Calculated properties

At the Stillinger-Weber (force field) level, Zn2SeTe (P3m1) shows a cell volume of 102.6 Å³ and a number of atoms in the cell of 4. According to Stillinger-Weber (force field), Cd2Hg2SeTe3 (P1) has a cell volume of 517.1 Å³ and a number of atoms in the cell of 16.